DFT results

According to r2SCAN+rVV10, Co3Ni2ZnSi9 (C2) (middle pair) has a density of states within about 0.4 eV of the Fermi level of 0.321 states/eV per atom.

At the HSE06 level, Li2HfIn3 (P4/mmm) shows a density of states within about 0.4 eV of the Fermi level of 0.317 states/eV per atom.

At the r2SCAN+rVV10 level, C11H17NO4 (Cc) shows an energy above hull of 187 meV/atom, a cohesive energy of 4.57 eV/atom and a density of 1.32 g/cm³.

At the r2SCAN+U level, BaNi2(AsO4)2 (R-3) shows a bulk modulus of 70 GPa.

At the r2SCAN+rVV10 level, AuSn4As2 (P-1) shows an elastic constant (C44) of 13.3 GPa, an elastic constant (C55) of 17.6 GPa, an elastic constant (C66) of 25.5 GPa, an elastic constant (C14) of 0.1 GPa, an elastic constant (C15) of 1.0 GPa and an elastic constant (C16) of 4.9 GPa.

According to HSE12, MnSi4 (I4/mmm) has a theoretical band gap of 0.00 eV.

At the r2SCAN level, half-Heusler GdNiBi shows a mean Bader basin volume (Gd) of 18.4 Å³, a mean Bader basin volume (Ni) of 17.6 Å³ and a mean Bader basin volume (Bi) of 32.4 Å³.

At the r2SCAN+U level, Ti3O5 (C2/m) shows a net moment of 0.00 μB per atom.

According to HSE06, the v_Ge defect in chalcopyrite magnesium germanium diphosphide (remark: further charges may be stable) has a transition level above valence band (+2/+1) of 0.54 eV, a transition level below conduction band (+2/+1) of 1.57 eV, a transition level above valence band (+1/0) of 0.62 eV, a transition level below conduction band (+1/0) of 1.48 eV, a transition level above valence band (0/-2) of 1.93 eV and a transition level below conduction band (0/-2) of 0.18 eV.

At the r2SCAN shifted to the HSE06 gap level, ZnAl2S4 (P-42m) shows a refractive index at 589 nm (across c) of 2.26 and a refractive index at 589 nm (along c) of 2.28.

According to r2SCAN+rVV10, a monoclinic NbAs2(10-1)/anti-ThCr2Si2-type La2BiO2(103) stack has a work of separation of 0.84 J/m², a shortest distance across of 1.92 Å and a contact potential of 1.51 eV.

According to r2SCAN, Ba2Au3Sn6 (P-62m) has a reflectance (450 nm) of 58 %, a reflectance (550 nm) of 57 %, a reflectance (633 nm) of 59 % and a reflectance (650 nm) of 60 %.

According to r2SCAN, Mg2AgIn3 (Pmm2) has a unscreened plasma energy of free electrons of 7.91 eV, a least unscreened plasma energy over polarisations of 7.08 eV, a lowest plasmon of 10.84 eV, a plasmonic quality −ε1/ε2 at 633 nm of 1.6, a sunlight absorbed by an opaque piece of 14 % and a daylight through a 10 nm film of 19 %.

According to r2SCAN, Ta5Hf2 (I4/mmm) (on the lattice of Ta5Nb2) has a mean distance to the nearest neighbour of 2.825 Å and a mean distance from the Hf site to its 8 nearest neighbours of 2.959 Å.

At the r2SCAN+rVV10 shifted to the HSE06 gap level, Cs3LaY2Se6 (C2/m) shows a refractive index at long wavelengths of 2.25, an electronic permittivity of 5.08, a refractive index at 589 nm of 2.39, a birefringence at long wavelengths of 0.070, a birefringence at 589 nm of 0.097 and a Abbe number of 11.

At the r2SCAN level, Y2HfP3 (P-3m1) shows an energy of formation of -1.72 eV per atom.

At the r2SCAN+rVV10 level, MgTe (magnesium telluride) (Cmcm) shows an electron mass (along c) of 0.20 m_e, an electron mass (along b) of 1.3 m_e and an electron mass (along a) of 1.6 m_e.

At the r2SCAN level, perovskite-type LuRh3B shows a shear modulus of 100 GPa, a Young's modulus of 259 GPa, a Poisson ratio of 0.29, a density of 11.6 g/cm³, a hydrostatic bulk modulus of 204 GPa and a universal anisotropy index of 0.35.

According to r2SCAN+rVV10 shifted to the HSE06 gap, YCuMnTe3 (Cmcm) has a refractive index at 589 nm (along a) of 3.32, a refractive index at 589 nm (along b) of 3.59 and a refractive index at 589 nm (along c) of 4.13.

At the r2SCAN+rVV10 level, WMoSe2S2 (P-6m2) shows an energy of formation of -0.79 eV per atom.

According to r2SCAN with HSE06 band edges, the Al_Ge defect in triclinic CaGe2O5 (site 1a at 0 0 0) (remark: further charges may be stable) has a zero phonon line (electron capture at charge 0) of 2.95 eV, a relaxation energy (electron capture at charge 0) of 1.22 eV, a mean phonon energy (electron capture at charge 0) of 63 meV, a lower bound on the Huang Rhys factor (electron capture at charge 0) of 19.3, a classical barrier to nonradiative capture (electron capture at charge 0) of 0.62 eV and an emission peak if radiative (electron capture at charge 0) of 1.73 eV.

At the PBEsol level, Hg5S2Se3 (Imm2) shows an energy of formation of -0.20 eV per atom.

At the LDA level, WAg2Ni (P4/mmm) shows a density of states within about 0.2 eV of the Fermi level of 1.235 states/eV per atom and a mean Fermi velocity of 2.734 10⁵ m/s.

According to r2SCAN, against HSE06's band edges, Na on Zn's site in wurtzite ZnO (P63mc) has a defect's acceptor level, above the valence-band top of 0.68 eV and a defect's deepest level, from the nearer band edge of 0.68 eV.